Computed values

Task: estimate the r²SCAN result for ordered LaMg0.8Zn0.2 (space group P4/mmm, No. 123).
Answer: spin polarisation at Fermi level 1 %

Q: What does r²SCAN give for the lithium cerium iron hydride Li2CeFeH8 (space group P2/m, No. 10)?
A: The spin polarisation at Fermi level is 100 %.